formula  symmetry  theory  calculated electronic band gap [eV]
Mn2FeReO6  P21/c  HSE06  0.91
monoclinic CuSc3Ge3  C2/m, no. 12  r2SCAN  0.00